r2SCAN+rVV10 predicts that amorphous Al54Si46 oxynitride with 49% N (remark: a learned potential made the glass) has an average Born effective charge of Al of 2.74 e, an average Born effective charge of N of -2.28 e, an average Born effective charge of O of -1.95 e and an average Born effective charge of Si of 3.15 e.
r2SCAN+rVV10 predicts that melt-quenched amorphous B16.5Al11.7P8.4O63.4 (remark: a learned potential made the glass) has an average Born effective charge of Al of 2.83 e, an average Born effective charge of B of 2.23 e, an average Born effective charge of O of -1.57 e and an average Born effective charge of P of 3.48 e.